Calculated properties

kesterite copper zinc tin sulphide by DFT (r2SCAN) → field gradient Vzz (S) 10.6 ×10²¹ V/m², field gradient's asymmetry (S) 0.31, quadrupole coupling size (S) 17.8 MHz, highest NQR line (S) 9.06 MHz
YMn6GaGe5 in No. 187 by DFT (r2SCAN) → field gradient Vzz (Y) 0.35 ×10²¹ V/m², field gradient's asymmetry (Y) 0.61, field gradient Vzz (Mn) -4.73 ×10²¹ V/m², field gradient's asymmetry (Mn) 0.51, quadrupole coupling size (Mn) 37.7 MHz, highest NQR line (Mn) 10.8 MHz
ZnMnTi2O6 in R3 by r2SCAN+U → field gradient Vzz (Zn) 2.12 ×10²¹ V/m², field gradient's asymmetry (Zn) 0.00, quadrupole coupling size (Zn) 6.26 MHz, highest NQR line (Zn) 1.88 MHz, field gradient Vzz (Mn) 1.54 ×10²¹ V/m², field gradient's asymmetry (Mn) 0.00
Zr$_{2}$CBi in P6$_{3}$/mmc, #194 by DFT (r2SCAN) → field gradient Vzz (Bi) -52.7 ×10²¹ V/m², field gradient's asymmetry (Bi) 0.00, quadrupole coupling size (Bi) 538 MHz, highest NQR line (Bi) 89.7 MHz
Ca2NiAtO6 in P21/c by r2SCAN+U → field gradient Vzz (Ca) -2.58 ×10²¹ V/m², field gradient's asymmetry (Ca) 0.43, quadrupole coupling size (Ca) 2.55 MHz, highest NQR line (Ca) 0.535 MHz, field gradient Vzz (Ni) -0.16 ×10²¹ V/m², field gradient's asymmetry (Ni) 0.93
La$_{2}$PdPt$_{4}$Zn$_{3}$ in P$\bar{4}$m2, #115 by DFT (r2SCAN) → field gradient Vzz (La) 2.78 ×10²¹ V/m², field gradient's asymmetry (La) 0.27, quadrupole coupling size (La) 13.9 MHz, highest NQR line (La) 2.95 MHz, field gradient's asymmetry (Pd) 0.00
AcInF$_{6}$ in Fm$\bar{3}$m, #225 by DFT (r2SCAN) → field gradient Vzz (In) 0.00 ×10²¹ V/m², field gradient Vzz (Ac) 0.00 ×10²¹ V/m², field gradient Vzz (F) 8.11 ×10²¹ V/m², field gradient's asymmetry (F) 0.00
MoSeI in F$\bar{4}$3m, #216 by DFT (r2SCAN) → field gradient Vzz (Mo) 0.82 ×10²¹ V/m², field gradient's asymmetry (Mo) 0.00, quadrupole coupling size (Mo) 0.434 MHz, highest NQR line (Mo) 0.130 MHz, field gradient Vzz (Se) -6.99 ×10²¹ V/m², field gradient's asymmetry (Se) 0.00